Simulation summary

Compound, Symmetry, Theory, Remark, Result
GaSc3AlN5, Cm, vdW-DF, -, conventional cell volume 219.6 Å³; number of atoms in the cell 20
Ge7C, Pmm2, MS0, doubtful: the cell isn't fully relaxed, unit-cell volume (8 atoms) 156.4 Å³